DFT results

Task: estimate the r²SCAN+rVV10 result for CsInSnI4 (No. 107).
Answer: conduction-band effective mass 0.21 mₑ

Q: What does r²SCAN+rVV10 give for Ba9La2S12 (No. 12)?
A: The conduction-band effective mass is 0.55 mₑ.

Q: What does DFT-PBEsol give for Ag2InBS4 (No. 82)?
A: The conduction-band effective mass is 0.17 mₑ.

Q: What does r²SCAN+rVV10 give for CaIn2Te4 (No. 97)?
A: The conduction-band effective mass is 0.24 mₑ.

Task: estimate the r²SCAN+U result for FeAl2SnO6 (No. 1).
Answer: conduction-band effective mass 0.40 mₑ

Task: estimate the DFT-r2SCAN result for Ba2Ca(BO3)2 (C2/m).
Answer: conduction-band effective mass 0.83 mₑ

Q: What does r²SCAN+U+rVV10 give for MnHfCl6 (R-3)?
A: The conduction-band effective mass is 2.80 mₑ.

Q: What does DFT-PBEsol give for TiSiO4 (No. 65)?
A: The conduction-band effective mass is 0.82 mₑ.

Q: What does DFT-r2SCAN give for BiAl2SbO8 (Cmmm)?
A: The conduction-band effective mass is 0.26 mₑ.

Task: estimate the r²SCAN+rVV10 result for Sn2H2Cl4 (No. 14) (at 2 GPa).
Answer: conduction-band effective mass 1.24 mₑ

Task: estimate the DFT-r2SCAN result for Ra2NpPuO6 (No. 225).
Answer: conduction-band effective mass 7.00 mₑ

Task: estimate the DFT-r2SCAN result for BeGaF5 (No. 15).
Answer: conduction-band effective mass 0.68 mₑ

Task: estimate the r²SCAN+rVV10 result for CHN5O2 (No. 4).
Answer: conduction-band effective mass 5.40 mₑ

Q: What does r²SCAN+rVV10 give for AgScP2Se6 (No. 163)?
A: The conduction-band effective mass is 2.80 mₑ.

Q: What does DFT-r2SCAN give for NbSbO4 (No. 8)?
A: The conduction-band effective mass is 1.00 mₑ.

Task: estimate the DFT-r2SCAN result for BaCuO2(O2) (No. 2).
Answer: conduction-band effective mass 5.30 mₑ